First-principles data

We ran a learned potential, harmonic, on a structure that the potential relaxed and DFT didn't on RbNaSiO3 (P21, No. 4) and found that its zero-point vibrational energy (ZPVE) from a machine-learning interatomic potential is 70.9 meV per atom and its harmonic lattice entropy at 298 K from ML force field phonons is 137.4 J/(mol K).

When ZrCu2Zn (Fm-3m, No. 225) is calculated with DFT-PBEsol, the lowest Γ-point phonon frequency excluding acoustic modes (imaginary reported as negative) is 136.9 cm^-1, the directionally averaged linear coefficient of thermal expansion (CTE) at 300 K is 12.68 ×10⁻⁶ K⁻¹, the mode-averaged Grüneisen parameter at T = 300 K is 1.902, the Cp (300 K) is 98.16 J/(mol K) and the standard entropy at 298.15 K is 143.68 J/(mol K).